Simulation summary

According to r2SCAN meta-GGA, BaSrLa$_2$Mg$_2$As$_2$O$_{12}$ [P4$_2$/nnm, tetragonal] has a volume of the conventional unit cell of 468.4 Å³ and a number of formula units Z of 2. According to r2SCAN meta-GGA, Co$_3$Pt intermetallic [Pmm2, orthorhombic] has a volume of the conventional unit cell of 48.32 Å³, a number of atoms in the cell of 4 and a volume per atom of 12.08 Å³. At the DFT (PBE) level, Rb$_2$GeSe$_3$ [C2/m, monoclinic] shows a cell volume V of 882.0 Å³ and a number of formula units Z of 4. At the DFT (PBEsol) level, ScAgHfS4 [Imma] shows a unit cell volume (Z = 4) of 592.9 Å³. According to r2SCAN meta-GGA, the thallium nickel manganese selenide TlNiMnSe$_3$ [P2$_1$/m, monoclinic] has a conventional cell volume of 279.6 Å³ and a number of atoms in the cell of 12. According to DFT (PBEsol), AuBi$_4$ intermetallic [Ccce, orthorhombic] has a volume of the conventional unit cell of 581.3 Å³, a number of atoms in the cell of 20 and a volume per atom of 29.07 Å³. According to r2SCAN meta-GGA, the magnesium germanide Mg$_2$Ge [P$\bar{6}$2m, hexagonal] has a unit cell volume of 178.9 Å³ and a number of formula units Z of 3. According to r2SCAN meta-GGA, NbVCrRu intermetallic [P4mm, tetragonal] has a cell volume of 56.28 Å³ and a number of atoms in the cell of 4.